Calculated properties

Crystal  Space group  System  Theory  Remark  Result
SrCa$_{2}$Te$_{3}$  P$\bar{3}$m1, trigonal  -  GAM  -  hole conductivity effective mass (directional harmonic mean) 0.361 mₑ; modulus of rigidity (Hill average) 20.20 GPa; Hill Young's modulus E$_{H}$ 49.91 GPa; C$_{11}$ 57.02 GPa; C$_{12}$ 17.39 GPa
copper(I) cyanide  P6mm, hexagonal  -  SCAN+rVV10  -  hole conductivity effective mass (directional harmonic mean) 2.056 mₑ
Ag$_{2}$CuPS$_{4}$  I$\bar{4}$, tetragonal  -  DFT (r2SCAN)  -  hole conductivity effective mass (directional harmonic mean) 0.899 mₑ
TiSi$_{2}$C$_{3}$  Imm2, orthorhombic  -  BLYP  doubtful  hole conductivity effective mass (directional harmonic mean) 1.320 mₑ
rubidium calcium hydride  Pm$\bar{3}$m, cubic  -  hybrid DFT (HSE06)  -  hole conductivity effective mass (directional harmonic mean) 1.716 mₑ; modulus of rigidity (Hill average) 19.92 GPa; Hill Young's modulus E$_{H}$ 47.22 GPa; C$_{11}$ 53.40 GPa; C$_{12}$ 10.81 GPa; C$_{44}$ 19.05 GPa
Cu6TaVTe8  P-4m2  -  DFT (r2SCAN)  -  hole conductivity effective mass (directional harmonic mean) 0.429 mₑ
Ca3Sc2O6  I4/mmm  -  WC  -  hole conductivity effective mass (directional harmonic mean) 1.191 mₑ
MgZn3C4N8  C2  -  hybrid DFT (HSE06)  doubtful  hole conductivity effective mass (directional harmonic mean) 1.542 mₑ
CdY4Se7  Cm  -  DFT (r2SCAN)  -  hole conductivity effective mass (directional harmonic mean) 0.538 mₑ; modulus of rigidity (Hill average) 30.07 GPa; Hill Young's modulus E$_{H}$ 78.45 GPa; Hill-averaged Poisson ratio 0.305; longitudinal sound velocity v$_{l}$ (polycrystalline) 4.412 km/s
C8H12O4  P-1  -  optB88-vdW  doubtful  hole conductivity effective mass (directional harmonic mean) 2.576 mₑ
Ba$_{3}$S$_{2}$Se  P$\bar{3}$m1, trigonal  -  MS-B86bl  -  hole conductivity effective mass (directional harmonic mean) 0.706 mₑ
Hf$_{2}$Sn$_{3}$S$_{6}$Se$_{4}$  P3m1, trigonal  under 1 GPa pressure  DFT (LDA)  -  hole conductivity effective mass (directional harmonic mean) 0.291 mₑ
C$_{4}$H$_{4}$GaI$_{3}$N$_{2}$  P$\bar{1}$, triclinic  -  r²SCAN+D4  doubtful  hole conductivity effective mass (directional harmonic mean) 2.216 mₑ
In$_{3}$Ga$_{3}$Se$_{2}$STe$_{3}$  P1, triclinic  -  DFT (LDA)  -  hole conductivity effective mass (directional harmonic mean) 0.224 mₑ
CuGaC$_{4}$P$_{4}$  P$\bar{4}$3m, cubic  -  DFT (LDA)  -  hole conductivity effective mass (directional harmonic mean) 1.205 mₑ; C$_{11}$ 41.46 GPa; C$_{12}$ 43.14 GPa; C$_{44}$ -2.68 GPa; Γ-point frequency of the computational cell's topmost phonon branch 1440 1/cm
Na$_{3}$AuS$_{2}$  R32, rhombohedral  -  SG4  -  hole conductivity effective mass (directional harmonic mean) 1.617 mₑ
HfTi$_{3}$Ge$_{2}$C$_{6}$  P3m1, trigonal  -  hybrid DFT (HSE06)  doubtful  hole conductivity effective mass (directional harmonic mean) 1.522 mₑ
Sr$_{2}$AlVO$_{6}$  Fm$\bar{3}$m, cubic  -  LDA+U  doubtful  hole conductivity effective mass (directional harmonic mean) 1.062 mₑ
1T-HfS2  P-3m1  -1% uniaxial strain along [0001]  TASK  -  hole conductivity effective mass (directional harmonic mean) 0.909 mₑ
C$_{6}$H$_{8}$Cl$_{2}$N$_{2}$Ni  P2/c, monoclinic  -  hybrid DFT (HSE06)  doubtful  hole conductivity effective mass (directional harmonic mean) 2.655 mₑ